First-principles data

r2SCAN with HSE06 band edges predicts that La on the Ca site in NaCaSiO₃(OH) [P2₁, No. 4] (in the growth that favours it most) (remark: further charges may be stable) has a formation energy in the +1 charge state with the Fermi level at the valence band maximum of -2.16 eV.